DFT results

Within GGA-PBEsol, KNiO6I (space group P312) (+1.2% uniaxial strain along [0001]) is found to have a median optical excitation energy of 3.403 eV, an elastic strain energy of 0.138 meV atom⁻¹ and an axial stress under uniaxial loading (tensile positive) of 0.614 GPa.